First-principles data

crystal  symmetry  theory  remark  net magnetic moment [μB per formula unit]
CoCu  R-3m, no. 166  PBEsol  other calculations of this phase find no net moment  1.60